First-principles data

* Ga4Sb3As (P-43m): r2SCAN+rVV10 average linear thermal expansion coefficient at 1000 K 7.4 ppm/K, average linear thermal expansion coefficient at 1300 K 7.4 ppm/K
* epsilon-silver vanadium oxide: r2SCAN average linear thermal expansion coefficient at 100 K 12.4 ppm/K, average linear thermal expansion coefficient at 200 K 16.3 ppm/K, average linear thermal expansion coefficient at 300 K 17.7 ppm/K, average linear thermal expansion coefficient at 400 K 18.3 ppm/K, average linear thermal expansion coefficient at 500 K 18.6 ppm/K
* yttrium(III) carbonate (I213): r2SCAN average linear thermal expansion coefficient at 100 K 0.9 ppm/K, average linear thermal expansion coefficient at 200 K 3.6 ppm/K, average linear thermal expansion coefficient at 300 K 4.6 ppm/K, average linear thermal expansion coefficient at 400 K 5.1 ppm/K, average linear thermal expansion coefficient at 500 K 5.5 ppm/K, average linear thermal expansion coefficient at 700 K 5.9 ppm/K